{"formula": "Y3CrO6", "sg": "R-3", "case": "at 600 K", "xc": "r²SCAN+U", "lattice thermal conductivity within one 100 nm grain (a) [W/(m K)]": 4.4, "lattice thermal conductivity within one 100 nm grain (b) [W/(m K)]": 4.4, "lattice thermal conductivity within one 100 nm grain (c) [W/(m K)]": 3.5}
{"formula": "Ba3In4Bi4", "sg": "Immm", "xc": "r²SCAN+rVV10", "states at Fermi level with spin-orbit coupling [per eV per atom]": 0.26}
{"formula": "Zr5Ge4", "sg": "P41212", "case": "at 300 K", "xc": "r²SCAN", "frequency below which heat is carried in 100 nm grains (50%) [cm-1]": 68, "frequency below which heat is carried in 100 nm grains (90%) [cm-1]": 175}
{"formula": "MoFe2Pt", "sg": "I-4m2", "xc": "r²SCAN", "net moment [μB/atom]": 0.97}
{"formula": "Na2ZrSe3", "sg": "C2/m", "case": "holes", "xc": "r²SCAN with spin–orbit coupling", "Seebeck coefficient at 900 K (doping 1e+18 per cm³) [μV/K]": 676, "Seebeck coefficient at 900 K (doping 1e+19 per cm³) [μV/K]": 479, "Seebeck coefficient at 900 K (doping 1e+20 per cm³) [μV/K]": 289, "Seebeck coefficient at 900 K (doping 1e+21 per cm³) [μV/K]": 135}
{"formula": "Zr2Pd2CuAgIn2", "sg": "P-4m2", "xc": "r²SCAN", "quadrupole coupling size (Cu) [MHz]": 0.608, "highest NQR line (Cu) [MHz]": 0.304, "field gradient Vzz (Ag) [×10²¹ V/m²]": 0.42, "field gradient's asymmetry (Ag)": 0.00, "field gradient Vzz (In) [×10²¹ V/m²]": -1.01, "field gradient's asymmetry (In)": 0.90}
{"formula": "Mg6Ag5Bi", "sg": "Immm", "xc": "r²SCAN", "reflectance (450 nm) [%]": 74, "reflectance (550 nm) [%]": 77, "reflectance (633 nm) [%]": 77, "reflectance (650 nm) [%]": 77}
{"formula": "manganese thiophosphate", "sg": "C2/m", "xc": "r²SCANh", "remark": "in its own antiferromagnetic order", "net moment [μB/atom]": 0.00}
{"formula": "Ta3GaC", "sg": "Cmcm", "xc": "r²SCAN", "bulk modulus [GPa]": 234}
{"formula": "TiMo2Si6", "sg": "C222", "xc": "r²SCAN", "bulk modulus [GPa]": 195}
{"formula": "Sr3Al2Si4", "sg": "C2/m", "xc": "r²SCAN", "remark": "metallic, and in good metals electrons carry most of the heat", "bulk over shear modulus": 1.38, "longitudinal sound speed [km/s]": 5.70, "transverse sound speed [km/s]": 3.46, "mean sound speed [km/s]": 3.82, "Debye temperature [K]": 396, "minimum lattice thermal conductivity [W/(m K)]": 0.85}
{"formula": "Al2SeS2", "sg": "I4_1md", "xc": "HSE06", "theoretical band gap [eV]": 3.81}